DFT results

- tetragonal WAl (space group #129): PBEsol lowest Γ-point phonon frequency excluding acoustic modes (imaginary reported as negative) 151.1 cm-1, average linear CTE at 300 K 6.864 ppm/°C, heat-capacity-weighted average of the mode Grüneisen parameters at 300 K 1.621, constant-pressure heat capacity (Cp) at 300 K 46.22 J/(mol K), entropy S at T = 298.15 K 55.26 J/(mol K)
- tetragonal In3AlP4 (space group #121): PBEsol lowest Γ-point phonon frequency excluding acoustic modes (imaginary reported as negative) 71.07 cm-1, average linear CTE at 300 K 3.632 ppm/°C, heat-capacity-weighted average of the mode Grüneisen parameters at 300 K 0.509, constant-pressure heat capacity (Cp) at 300 K 177.36 J/(mol K), entropy S at T = 298.15 K 237.28 J/(mol K)
- monoclinic ScInAl2N4 (space group #10): PBEsol lowest Γ-point phonon frequency excluding acoustic modes (imaginary reported as negative) 152.0 cm-1, orientationally averaged electronic relative permittivity ε_r,∞ 7.629, average linear CTE at 300 K 8.518 ppm/°C, heat-capacity-weighted average of the mode Grüneisen parameters at 300 K 1.866, constant-pressure heat capacity (Cp) at 300 K 150.72 J/(mol K), entropy S at T = 298.15 K 123.68 J/(mol K)
- tetragonal WSi (space group #129): PBEsol lowest Γ-point phonon frequency excluding acoustic modes (imaginary reported as negative) 171.2 cm-1, average linear CTE at 300 K 5.706 ppm/°C, in-plane (⊥ c) coefficient of linear thermal expansion at 300 K 5.500 ppm/°C, CTE ∥ c at 300 K 6.117 ppm/°C, heat-capacity-weighted average of the mode Grüneisen parameters at 300 K 1.661, constant-pressure heat capacity (Cp) at 300 K 44.58 J/(mol K)